Computed values

formula & space group & functional & optical dielectric constant calculated with r2SCAN \\
\hline
PtSe$_2$ & R$\bar{3}$m, no. 166 & r²SCAN & 14.22 \\
Ca$_4$O$_5$Zn & I4, no. 79 & r²SCAN & 3.78 \\
Ca$_2$K$_2$O$_7$Si$_2$ & P6$_3$/mcm, no. 193 & r²SCAN & 2.64 \\
LiGaGe2Se6 & Cc & r²SCAN & 5.85 \\
KBiTe2 & Fd-3m & r²SCAN & 10.45 \\
Rb2AgI & P4/mmm & r²SCAN & 3.75 \\
AlNO$_3$ReZn & P$\bar{4}$m2, no. 115 & r²SCAN & 5.00 \\
Si2P2S & Cmc21 & r²SCAN & 8.56 \\